{"formula": "LiPtF6", "sg": "P-31c, trigonal", "xc": "r²SCAN", "magnetization M [μ_B/atom]": 0.1}
{"formula": "Si3PF", "sg": "Cmc21, orthorhombic", "xc": "r²SCAN+rVV10", "magnetization M [μ_B/atom]": 0.0}
{"formula": "Zr7Sn16TcO48", "sg": "P-31m, trigonal", "xc": "r²SCAN", "remark": "the magnetic order is undecided", "magnetization M [μ_B/atom]": 0.0}
{"formula": "Rb5O", "sg": "P-6, hexagonal", "xc": "optB86b-vdW", "magnetization M [μ_B/atom]": 0.0}
{"formula": "AgCdCl4", "sg": "P21/c, monoclinic", "xc": "r²SCAN+rVV10", "magnetization M [μ_B/atom]": 0.0}
{"formula": "HfCr2Al5", "sg": "I4/mmm, tetragonal", "xc": "r²SCAN", "magnetization M [μ_B/atom]": 0.0}
{"formula": "Mg2Hg", "sg": "I4/mmm", "xc": "r²SCAN", "magnetization M [μ_B/atom]": 0.0}
{"formula": "MnZnSi", "sg": "I4/mmm, tetragonal", "xc": "HSE12s", "remark": "doubtful", "magnetization M [μ_B/atom]": 1.4}